Computed values

| Compound | Symmetry | Theory | Result |
|---|---|---|---|
| N₆Sr | Fddd, no. 70 | revPBE | cell volume V (Z = 8) 922.3 Å³ |
| m-O₂Zr | - | SevenNet-l3i5+D3(BJ) (machine-learned potential) | cell volume V 143.5 Å³; number of formula units Z 4; volume per atom 11.96 Å³ |
| MgFe2O4 | Imma | AM05 | cell volume V 284.8 Å³; number of atoms in the cell 28; volume per atom 10.17 Å³ |
| C₇Cr₉N₂ | P-6m2, no. 187 | r2SCAN | unit-cell volume (Z = 1) 145.8 Å³ |